Simulation summary

r2SCAN meta-GGA run on orthorhombic CaGe₂O₅, at 300 kelvin finished: lattice thermal conductivity (κ_l) along [100] = 7.7 W/(m·K), phonon thermal conductivity along b = 12 W/(m·K), phonon thermal conductivity parallel to c = 12 W/(m·K)
r2SCAN with HSE06 band edges run on hexagonal Sn₅W₈O₂₂ (P6₃/m, No. 176), Sn vacancy (V_Sn), Wyckoff 4f, x = 1/3, y = 2/3, z = 0.07, chemical potentials most favourable to this defect finished: defect formation energy at the valence band maximum (q = -2) = 4.33 eV
isotropic Eliashberg theory in r2SCAN run on Ti3GeC2 (P63/mmc) finished: superconducting T_c within the isotropic approximation to Eliashberg theory = 0.0 K
r2SCAN meta-GGA run on tetragonal Ca₂RuAgN (P4/mmm, No. 123) finished: average volume of calcium atoms by Bader partitioning = 13.5 Å³, average volume of ruthenium atoms by Bader partitioning = 24.9 Å³, average volume of silver atoms by Bader partitioning = 31.1 Å³, average volume of nitrogen atoms by Bader partitioning = 12.9 Å³
r2SCAN meta-GGA run on orthorhombic TiMoB₂ (Amm2, No. 38) finished: formation energy from the elements = -0.86 eV per atom
r2SCAN+rVV10 run on monoclinic Au₃F₈ (P2₁/c, No. 14) finished: F_vib(50 K) = 49 meV per atom, F_vib(100 K) = 45 meV per atom, F_vib(200 K) = 28 meV per atom, F_vib(298 K) = 3 meV per atom, F_vib(600 K) = -114 meV per atom, F_vib(1000 K) = -327 meV per atom
r2SCAN+rVV10 run on rhombohedral Zn(NO₃)₂ (R3, No. 146) finished: volume per atom = 10.5 A^3/atom
HSE06 hybrid DFT run on tetragonal Pd₄CuAl₃ (P4/mmm, No. 123) finished: calculated VBM–CBM gap = 0.00 eV
PBEsol + SOC run on ZrOs (Pm-3m) finished: dimensionless electron–phonon coupling (EPC) strength λ = 0.13, relative contribution of the three lowest phonon branches to λ = 44 %, critical temperature for superconductivity = 0.00 K, superconducting Tc from anisotropic theory = 0.00 K, electronic specific heat coefficient γ including electron-phonon enhancement = 1.1 mJ/(K² mol of formula units), spin-summed Fermi-level DOS = 0.21 per eV per atom [measured: superconducting temperature 1.5 K]
r2SCAN meta-GGA run on BaPdIn2Sn (I4mm) finished: volume per atom = 27.1 A^3/atom
r2SCAN meta-GGA run on johachidolite CaAlB₃O₇ finished: static k value = 11.1
r2SCAN meta-GGA run on wurtzite ZnO (P63mc), Al on Zn's site next to Sn on Zn's site finished: E_bind (positive means attraction) for Al_Zn¹⁺ + Sn_Zn²⁺ → (Al_Zn–Sn_Zn)³⁺ = -0.78 eV
r2SCAN meta-GGA run on HfInH (P-6m2) finished: Bader partial charge averaged over Hf sites = 1.45 e, Bader partial charge averaged over In sites = -0.71 e, Bader partial charge averaged over H sites = -0.74 e
r2SCAN meta-GGA run on MgAu7 (I4/mmm) (remark: metallic, and in good metals electrons carry most of the heat) finished: bulk/shear modulus ratio = 4.86, longitudinal acoustic velocity = 3.27 km/s, transverse sound velocity = 1.31 km/s, average acoustic velocity = 1.49 km/s, T_Debye = 171 K, glass limit of κ_lat = 0.49 W/(m·K)
r2SCAN meta-GGA run on monoclinic Ta₂V₄In₃C₃ (C2/c, No. 15) finished: shortest V–C distance = 2.04 Å, shortest Ta–C distance = 2.12 Å, shortest V–In distance = 2.95 Å
HSE06 hybrid DFT run on tetragonal HfGeO₄ (I4₁/a, No. 88), Al at the Ge position (Al_Ge) finished: trap level E_t − E_v (3+/2+) = 0.25 eV, trap depth E_c − E_t (3+/2+) = 5.99 eV, trap level E_t − E_v (2+/0) = 0.63 eV, trap depth E_c − E_t (2+/0) = 5.61 eV, trap level E_t − E_v (0/1-) = 0.82 eV, trap depth E_c − E_t (0/1-) = 5.42 eV
r2SCAN meta-GGA run on cubic Co₂Pt₆B (Fm3̄m, No. 225) finished: formation energy from the elements = -0.14 eV per atom
r2SCAN meta-GGA run on monoclinic Ru₂NiCu₅ (C2/m, No. 12), under an applied pressure of 5 GPa finished: electronic DOS in a window of about ±0.2 eV centered on the Fermi energy = 0.787 states/eV per atom
r2SCAN meta-GGA run on cubic ReAl₁₂ (Im3̄, No. 204) finished: ħω_p (intraband, unscreened) = 4.05 eV, lowest volume plasmon energy E_p = 17.36 eV, plasmonic figure of merit −ε′/ε″ at 633 nm = 0.29, opaque-surface solar absorptance α_sol = 30 %, fraction of daylight transmitted by a 10-nm-thick film = 9 %, ⟨ε_2^inter⟩ (800–2500 nm) = 67
HSE06 + SOC run on hexagonal Ca₂Mg₂CuP₃ (P6₃/mmc, No. 194) finished: intrinsic S at T = 900 K (DOS scattering model) = 118 μV K⁻¹
r2SCAN meta-GGA run on anatase TiO2 (I41/amd), Nb substituting for Ti, under -1% of biaxial strain in the (001) plane, 25% Nb (remark: doubtful) finished: net spin magnetic moment per cell = 0.029 μB, highest spin magnetic moment among all atomic sites = 0.014 μB
r2SCAN+rVV10 run on α-Al(111)/tetragonal Zr₉S₂(001) stack, fit 4 finished: work of separation per unit area = 3.30 J/m2, smallest cross-interface atomic separation = 2.66 Å, ΔΦ (Al relative to Zr₉S₂) = 0.457 eV
r2SCAN+U+rVV10 run on monoclinic RbLiMoCl₆ (C2, No. 5) finished: density-of-states mass of conduction electrons = 9.7 m₀, effective density of states in the conduction band at 300 K = 7.5e+20 cm^-3, energy difference from the first conduction band to the next with the same spin = 2.20 eV, exchange splitting between the conduction band minima of the two spin channels = 1.18 eV, effective mass of holes = 5.2 m₀, hole density-of-states effective mass = 3.0 m₀
r2SCAN meta-GGA run on orthorhombic MgAlH₅ (C222₁, No. 20) finished: principal EFG component V_zz at the Mg site = -0.81 ×10²¹ V/m², Mg quadrupolar asymmetry parameter η_Q = 0.71, magnitude of C_Q(Mg) = 3.91 MHz, max. NQR freq. (Mg) = 1.08 MHz, principal EFG component V_zz at the Al site = -2.52 ×10²¹ V/m², Al quadrupolar asymmetry parameter η_Q = 0.11